Q: What does PBEsol give for monoclinic ordered FrCs1.5Rb0.5H3 (space group Cm, no. 8)?
A: The enthalpy of formation is -0.17 eV per atom.

Task: estimate the MACE-MPA-0 (machine-learned potential) result for orthorhombic Ir2RhAl3 (space group Cmmm, no. 65).
Answer: volume 13.6 Å³/atom

Q: What does r2SCAN+rVV10 give for amorphous Zr0.56Hf0.37La0.07OxNy (N/(N+O) = 0.35) (remark: a learned potential made the glass)?
A: The specific heat capacity in the harmonic approximation at 100 K is 0.139 J/g·K, the specific heat capacity in the harmonic approximation at 150 K is 0.209 J/g·K, the specific heat capacity in the harmonic approximation at 200 K is 0.264 J/g·K, the specific heat capacity in the harmonic approximation at 250 K is 0.304 J/g·K, the specific heat capacity in the harmonic approximation at 300 K is 0.333 J/g·K and the specific heat capacity in the harmonic approximation at 400 K is 0.371 J/g·K.

Q: What does r²SCAN give for the (1 1 0) facet of half-Heusler YAuSn (YAuSn termination above YAuSn, from the bulk band edges)?
A: The surface electron affinity χ is 3.85 eV.

Q: What does r²SCAN give for monoclinic Y2Ni2Ga (space group C2/c, no. 15)?
A: The average QTAIM atomic volume of Y is 16.0 Å^3, the average QTAIM atomic volume of Ni is 19.2 Å^3 and the average QTAIM atomic volume of Ga is 21.4 Å^3.

Task: estimate the r2SCAN+rVV10 result for rhombohedral KGdS2 (space group R-3m, no. 166) (at T = 600 K).
Answer: intragrain lattice thermal conductivity along a for a grain size of 100 nm 2.4 W/m-K, intragrain lattice thermal conductivity along b for a grain size of 100 nm 2.4 W/m-K and c-axis κph within one 100 nm crystallite 0.92 W/m-K

Q: What does r²SCAN give for the (101) surface of Cu2BeGeS4 (space group I-42m) (ending in half a plane of Be over S)?
A: The direction-averaged surface stress (tensile positive) is -1.0 N/m.

Q: What does HSE06 with r2SCAN's spin-orbit shift give for WSSe on In2Se3-tet?
A: The calculated bandgap of In2Se3-tet is 1.50 eV and the calculated bandgap of WSSe is 1.90 eV.

Task: estimate the HSE06 result for Fe migration by the interstitial mechanism in HfSiO4 (space group I41/amd) (zircon-type, charge +3, unpaired electrons: 5).
Answer: migration barrier height along [0 0 1] 0.41 eV

Task: estimate the r²SCAN result for a neutral Si monovacancy in tetragonal NdScSi (space group I4/mmm, no. 139) (Si-rich).
Answer: unrelaxed E_form 3.20 eV and ΔM_tot (excluding 4f moments) 1.1 μB

Q: What does r2SCAN+rVV10 give for tetragonal Ba4PbSe5 (space group I4, no. 79)?
A: The minimum Pb–Se interatomic distance is 2.89 Å and the minimum Ba–Se interatomic distance is 3.26 Å.

Q: What does r2SCAN + spin-orbit coupling give for conduction electrons in monoclinic Sr2P2Se6 (space group P2_1/c, no. 14)?
A: The thermoelectric power at 900 K and a carrier density of 1e+18 cm⁻³ is -746 μV K⁻¹, the thermoelectric power at 900 K and a carrier density of 1e+19 cm⁻³ is -548 μV K⁻¹, the thermoelectric power at 900 K and a carrier density of 1e+20 cm⁻³ is -350 μV K⁻¹ and the thermoelectric power at 900 K and a carrier density of 1e+21 cm⁻³ is -155 μV K⁻¹.

Q: What does r2SCAN+U give for tetragonal BiNiPtO6 (space group P4_2nm, no. 102)?
A: The minimum Pt–O interatomic distance is 1.95 Å, the minimum Ni–O interatomic distance is 2.02 Å and the minimum Bi–O interatomic distance is 2.10 Å.

Task: estimate the r²SCAN result for orthorhombic Y3Pd4In4 (space group Immm, no. 71).
Answer: bulk resistivity times mean free path along the axis where the product is largest 23.9 ×10⁻¹⁶ Ω m²

Q: What does r2SCAN+rVV10 give for a neutral Mo monovacancy in orthorhombic ordered W0.5Mo0.5S2 (space group Amm2, no. 38) (Mo-rich)?
A: The formation energy E_f is 7.14 eV.

Task: estimate the r2SCAN+rVV10 result for C10H13ClO2 (space group P21).
Answer: mh* along a 2.7 m_e and hole effective mass along the b axis 5.8 m_e

Task: estimate the CCSD(T) embedded in RPA+ result for Na hopping between interstitial positions in germanium dioxide (rutile, q=+1) (remark: this method missed its lab check).
Answer: E_mig for diffusion along [0 0 1] 0.22 eV

Q: What does r2SCAN+U give for monoclinic Tl2UI2Br4 (space group C2/m, no. 12)?
A: The enthalpy of formation is -1.23 eV per atom.

Task: estimate the HSE06 result for monoclinic Cu2GeSeTe2 (space group Cm, no. 8).
Answer: calculated max. energy gap near EF 0.634 eV and calculated HOMO-LUMO energy gap ΔEHL 0.634 eV

Task: estimate the r²SCAN result for tetragonal La2PdAl10 (space group I4/mmm, no. 139).
Answer: electric field gradient (EFG) Vzz at lanthanum nuclei 5.47 ×10²¹ V/m², EFG asymmetry parameter η at the La site 0.00, size of the La NMR quadrupolar coupling CQ 27.2 MHz, frequency of the uppermost La NQR line 5.83 MHz, electric field gradient (EFG) Vzz at palladium nuclei 3.69 ×10²¹ V/m² and EFG asymmetry parameter η at the Pd site 0.00

Q: What does HSE06 give for tetragonal Ba2CuWO6 (space group I4/mmm, no. 139)?
A: The highest spin magnetic moment among all atomic sites is 0.774 μB.

Task: estimate the r²SCAN result for hexagonal ZrPtGa (space group P-62c, no. 190).
Answer: EFG asymmetry parameter η at the Zr site 1, size of the Zr NMR quadrupolar coupling CQ 21.7 MHz, frequency of the uppermost Zr NQR line 5.73 MHz, electric field gradient (EFG) Vzz at gallium nuclei 3.17 ×10²¹ V/m² and EFG asymmetry parameter η at the Ga site 0.90

Q: What does r²SCAN give for rhombohedral SrMgRhZn (space group R3m, no. 160)?
A: The DOS at the Fermi level is 0.42 per eV per atom.

Q: What does r2SCAN+rVV10 give for rhombohedral La3BiTe3 (space group R-3, no. 148)?
A: The elastic modulus c15 is 0.8 GPa.